Computed values

formula; space group; method; remark; result
trigonal Ca3Li4Na5O4; P-3m1, trigonal; r2SCAN; -; net moment 0.00 μB/formula unit
orthorhombic Au3K2Si4O8; Pmmm, orthorhombic; r2SCAN; -; total magnetic moment per formula unit 0.00 μB
cubic Ga6FeY2; Fm-3m, cubic; LDA; -; total spin moment 1.26 μB per formula unit
monoclinic IrPb2F8; C2/m, monoclinic; r2SCAN; -; net magnetic moment per formula unit 1.00 μB
rhombohedral Ga4Co2Mn; R-3m, rhombohedral; r2SCAN; -; total magnetic moment 0.00 μB per formula unit
orthorhombic SnHfCoO6; Pna21, orthorhombic; r2SCAN+U+rVV10; -; net magnetic moment 0.00 μB per formula unit
Nb31WGe15B; Cm; r2SCAN; -; total spin moment 0.00 μB/formula unit
orthorhombic MoNbSi4; F222, orthorhombic; PBEsol; -; magnetic moment per formula unit 0.00 μB
cubic Rh4NiCoS8; F-43m, cubic; r2SCAN; "doubtful; another spin order may be lower"; magnetic moment per formula unit 1.20 μB
orthorhombic Sn3Hf5Ba; Cmcm, orthorhombic; r2SCAN; -; magnetic moment 0.27 μB/formula unit
monoclinic Sn5Pt3Pb4O24; P2, monoclinic; HSEsol; -; net magnetic moment per formula unit 0.00 μB
tetragonal IrKAs; P4/nmm, tetragonal; rev-vdW-DF2; -; total spin moment 0.00 μB/formula unit
GaBr2O4(ClO2); P21; r2SCAN; -; magnetic moment per formula unit 0.00 μB
orthorhombic AlGaSeS2; Imm2, orthorhombic; HSE06+D3; -; net magnetic moment 0.00 μB per formula unit
monoclinic VAgF7; C2/m, monoclinic; r2SCAN+U; -; total spin moment 0.00 μB/formula unit
orthorhombic plumbous iodide (PbI2); Pnnm, orthorhombic; r2SCAN+rVV10; -; magnetic moment 0.00 μB/formula unit